First-principles data

formula  space group  case  method  remark  formation energy [eV/atom]  measured
V2S3Te  No. 156  -  OFR2  doubtful: it includes the strain energy of another functional's geometry  -0.85  -
CoSi2  No. 140  -  GGA-PBEsol  -  -0.48  CoSi2 (Fm-3m): formation enthalpy = -99 kJ/mol (298 K)
GeF4  No. 217  -  r2SCAN+rVV10  -  -2.55  -
Pd3GdBa4O12  No. 12  -  r²SCAN  -  -2.01  -
beta-CsBiS2  P21/c  -  r2SCAN+rVV10  -  -0.91  -
Ru2Mo2W  No. 107  -  r²SCAN  -  0.16  -
AgY2S  No. 11  nonmagnetic calculation  r²SCAN  -  -1.21  -
Au5Mn2  No. 12  -  r²SCAN  -  -0.26  -
AlIn4N4As  No. 44  -  r²SCAN  -  -0.19  -
Li7Al  P-1  -  GGA-PBEsol  -  -0.05  -
TiRhEu2O6  No. 12  -  r²SCAN  -  -2.81  -
AgMgVO4  I-4  -  r²SCAN  -  -2.18  -
Rh4NiY2As3  No. 115  -  r²SCAN  -  -0.90  -
SrBa3I4Br4  No. 6  -  r²SCAN  -  -2.46  -
ZnRh2Nb  No. 139  -  r²SCAN  -  -0.59  -
Sr2Ga3Al  Cm  -  N12  -  -0.40  -
ZnPd7  No. 225  -  r²SCAN  -  -0.18  -
CeNaSiS4  No. 11  -  r²SCAN  -  -1.57  -
LiCu3H4  I-42m  -  HSE  -  -0.08  -
Sc2Pt3Si2  Pbam  -  r²SCAN  -  -1.27  -
Ni2NbAl  Fm-3m  -  r²SCAN  -  -0.45  -
GaHgSbTe  No. 160  -  r2SCAN+rVV10  -  -0.18  -
Cu3NdBa2O6  No. 123  -  r²SCAN  -  -2.09  -
Al4Ag2Y3  No. 12  -  r²SCAN  -  -0.49  -